crystal & symmetry & functional & cell volume (Z = 1) [Å³] \\
\hline
BaSn2PAs & P4mm & DFT-PBEsol & 165.6 \\